{"formula": "GaAlSb2", "sg": "R3m, rhombohedral", "xc": "DFT (PBEsol)", "cell volume V (hexagonal axes, 12 atoms) [Å³]": 347.7}